Computed values

The (131) surface plane of Ba5SrO6 (space group C2/m, No. 12) was studied in r²SCAN (remark: with the H2O split), where its H2O adsorption energy at a metal or metalloid cation site equals -1.67 eV.